{"compound": "Na2TlPuBr8", "space_group": "P2/m", "method": "r2SCAN+U", "cell volume [Å³]": 396.0, "number of formula units Z": 1}